Ba2Mg3H10 (C2/m) / r²SCAN shifted to the HSE06 gap / 589 nm refractive index for polarization 45° off the c-axis 2.02 / refractive index at 589 nm in a direction 23° from the a axis 2.03 / refractive index n_b at 589 nm 2.04